Calculations on orthorhombic Fe6 Ga6 Sc1 (Immm, orthorhombic) with DFT-r2SCAN yield a C44 of 49.8 GPa, a C55 of 81.1 GPa and a C66 of 54.2 GPa.
Calculations on marcasite-type RuSb2 (Pnnm) with DFT-r2SCAN yield a thermal expansion coefficient along the a axis at 300 K of 6.8 ×10⁻⁶ K⁻¹, a linear thermal expansion coefficient αb at 300 K of 6.7 ×10⁻⁶ K⁻¹ and an axial thermal expansivity αc at 300 K of 8.1 ×10⁻⁶ K⁻¹.
Calculations on a neutral Se vacancy in a sheet of ScSeCl (36-atom cell) with DFT-r2SCAN yield a work function of 4.57 eV.
Calculations on monoclinic As2 Cd1 P2 Sr4 Zn1 (Pm, monoclinic) with MACE-MPA-0 (machine-learned potential) (remark: doubtful: the cell and its end members may not have kept one structure) yield an energy relative to the composition-weighted average of Sr₂ZnPAs and Sr₂CdPAs in their P21/m forms of 5.649 meV per atom.